Simulation summary

Mg2Ir5AlB2 in P4/mbm / DFT (r2SCAN) / work of adhesion at the interface with Cu(111) calculated with the r2SCAN functional 2.97 J/m² / ratio of work of adhesion to work of cohesion for the interface with Cu(111) (DFT-r2SCAN) 0.946